First-principles data

In2P4Sr3 (Pnnm), p-type carriers by HSE06 with spin–orbit coupling → Seebeck coefficient at 600 K and a carrier concentration of 1e+18 cm⁻³ 575 μV/K, Seebeck coefficient at 600 K and a carrier concentration of 1e+19 cm⁻³ 379 μV/K, Seebeck coefficient at 600 K and a carrier concentration of 1e+20 cm⁻³ 197 μV/K, Seebeck coefficient at 600 K and a carrier concentration of 1e+21 cm⁻³ 76 μV/K
zinc-blende boron monophosphide, p-type carriers by r²SCAN with spin–orbit coupling → peak τ-scaled power factor σS²/τ at 300 K 15 ×10¹⁰ W/(m K² s), peak τ-scaled power factor σS²/τ at 600 K 41 ×10¹⁰ W/(m K² s), peak τ-scaled power factor σS²/τ at 900 K 73 ×10¹⁰ W/(m K² s)
DyRu2Zn20 (Fd-3m) by r2SCAN → DOS at the Fermi level 0.30 per eV per atom
ErLi2Se4Y (P2/m) by r2SCAN (remark: 4f levels left out) → energy above the convex hull 0.0 meV atom⁻¹, theoretical density 5.31 g/cc
Sr7H12Br2 (P-6) by HSE06 → calculated minimum vertical gap between the valence and conduction bands 4.94 eV, calculated band-gap energy (incl. SOC) 4.75 eV
Al4Cu15Si (P4/mmm) by r2SCAN → free-carrier plasma energy without interband screening 7.67 eV, lowest of the three principal unscreened plasma energies 7.10 eV, lowest plasmon excitation energy 17.98 eV, plasmonic FOM (−Re ε/Im ε) at 633 nm 1.7, opaque-surface solar absorptance α_sol 23 %, VLT (10 nm film) 46 %
Ag2NPtSr6 (P21/c) by r2SCAN → ρλ along the worst axis 41.9 ×10⁻¹⁶ Ω m²
Co2O4Tl (P2/m) by HSE06 → calculated minimum vertical gap between the valence and conduction bands 1.40 eV, calculated band-gap energy (incl. SOC) 1.09 eV
NiB8 (P-1) by r2SCAN → atomic volume 7.5 Å^3/atom
LaPRh2 (Cmmm) by r2SCAN → atomic volume 18.4 Å^3/atom
α-zirconium(II) iodide (P21/m), p-type carriers by r²SCAN with spin–orbit coupling (remark: The undoped crystal's own electrons and holes change the coefficient by 10 μV/K or more up to 10¹⁸ per cm³ at 300 K, up to 10²⁰ at 600 K and up to 10²⁰ at 900 K, and the second set's often at heavier doping and lower temperature too. Those values, of which some even have their sign reversed, hang on the gap, and on giving electrons and holes the same relaxation time. r2SCAN usually makes a gap too narrow) → Seebeck coefficient at 300 K and a carrier concentration of 1e+18 cm⁻³ 422 μV/K, Seebeck coefficient at 300 K and a carrier concentration of 1e+19 cm⁻³ 331 μV/K, Seebeck coefficient at 300 K and a carrier concentration of 1e+20 cm⁻³ 151 μV/K, Seebeck coefficient at 300 K and a carrier concentration of 1e+21 cm⁻³ 41 μV/K
CrIrO4 (I41md) by r²SCAN+U → electric field gradient V_zz at Cr 3.30 ×10²¹ V/m², EFG asymmetry parameter η at the Cr site 0.25, size of the Cr NMR quadrupolar coupling C_Q 12.0 MHz, highest NQR transition frequency for Cr 6.05 MHz